Crystal & Space group & Method & Result \\
\hline
Li$_4$Sr$_2$AsPH$_2$ & #38 & PET-OMAD-S (machine-learned potential) & conventional cell volume (Z = 2) 328.2 Å³; volume per atom 16.41 Å³ \\
FeCu$_3$ & #123 & PBE & cell volume (Z = 1) 47.55 Å³ \\
Tl$_2$MgPdF$_6$ & #139 & r2SCAN+rVV10 & unit cell volume 302.8 Å³; number of formula units Z 2 \\
scandium bismuthide & #194 & PBEsol & cell volume (Z = 4) 211.9 Å³; volume per atom 26.49 Å³ \\
V$_2$Cr$_2$Al$_5$ & #71 & PET-OMat-S (machine-learned potential) & cell volume (18 atoms) 253.8 Å³ \\
Ru$_2$PtAl$_4$ & #166 & HSE06 & unit-cell volume (hexagonal axes, 21 atoms) 307.9 Å³ \\
HoGaO$_3$ & #62 & r2SCAN+U & unit-cell volume 216.8 Å³; number of atoms in the cell 20 \\
Ag$_2$InBSe$_4$ & #82 & r2SCAN & volume of the unit cell 375.8 Å³; number of formula units Z 2 \\